Computed values

hexagonal NbV₃Au₃ (P6mm) | WC (remark: not the ground state; doubtful: it includes the strain energy of another functional's geometry) | mixing energy relative to Nb₄Au₃ and V₄Au₃ in the P6/mmm structure: 51.72 meV per atom